DFT-r2SCAN run on copper titanium molybdenum sulfide CuTiMoS4 (Imma) finished: cell volume per atom = 17.9 A^3/atom
DFT-r2SCAN run on V-Cr-Ni-Ir compound VCrNiIr (Pmmm) finished: electronic density of states at the Fermi level N(E_F) = 0.79 per eV per atom
r2SCAN+rVV10 and r2SCAN run on 2H-molybdenum sulfoselenide finished: α_e = 0.023, stabilisation energy of the electron polaron = 0.80 meV, electron effective mass including polaronic renormalisation = 0.61 m0, hole Fröhlich coupling constant = 0.027, h⁺ polaron binding energy = 0.94 meV, m_pol (holes) = 0.83 m0
DFT-r2SCAN run on Ir2GaLaBa3O12 (R3m) finished: crystallographic density D_x = 8.03 g/cm³, E_hull (compound itself excluded from the hull) = 59 meV atom⁻¹, E_coh = 5.35 eV per atom